| formula | symmetry | theory | result |
|---|---|---|---|
| strontium hexagallate magnetoplumbite | - | r²SCAN | cell volume 663.0 Å³; number of atoms in the cell 64; volume per atom 10.36 Å³ |
| HfGeTi2O8 | Pmm2 | rVV10 | unit-cell volume 136.7 Å³; number of atoms in the cell 12 |
| TiPd | P21/m | r²SCAN | volume of the unit cell (4 atoms) 62.02 Å³ |
| scandium indium nitride ScInN2 | R-3m, #166 | optB86b-vdW | unit-cell volume (hexagonal axes) 144.8 Å³; number of formula units Z 3 |
| Bi2MnTe4 (manganese bismuth telluride) | R-3m, #166 | rVV10 | unit-cell volume (hexagonal axes) 692.8 Å³; number of formula units Z 3 |
| LiCuIn2Te4 | P2221 | r²SCAN+rVV10 | unit cell volume (16 atoms) 496.2 Å³; volume per atom 31.01 Å³ |
| ZrGeSi2O8 | C2/m, #12 | PBEsol | conventional cell volume 226.2 Å³; number of formula units Z 2 |
| cubic perovskite barium metasilicate | Pm-3m, #221 | LDA | volume of the unit cell (Z = 1) 52.73 Å³ |
| Bi2Sb2SeTe5 | Cm, #8 | PBEsol | unit-cell volume (20 atoms) 632.8 Å³; volume per atom 31.64 Å³ |
| Cs2GeO2Se | P-1, #2 | r²SCAN+rVV10 | volume of the conventional unit cell (12 atoms) 321.6 Å³ |
| Sc2Rh | I4/mcm | r²SCAN | cell volume V 239.9 Å³; number of formula units Z 4 |
| calcium tin oxide Ca2Sn3O8 | C2/m, #12 | HSE06 | unit-cell volume 359.8 Å³; number of atoms in the cell 26 |
| CaLa4CdSe8 | I-4 | PET-OMat-S (machine-learned potential) | unit cell volume 746.2 Å³; number of formula units Z 2 |
| intermetallic CaLaIrCu | Amm2, #38 | PBEsol | unit cell volume (Z = 2) 181.5 Å³ |
| intermetallic MgY2Ag | Fm-3m, #225 | r²SCAN+SOC | unit cell volume 410.4 Å³; number of formula units Z 4 |
| MgZrSnO4 | P21/c | r²SCAN+rVV10 | unit-cell volume 750.4 Å³; number of atoms in the cell 56; volume per atom 13.40 Å³ |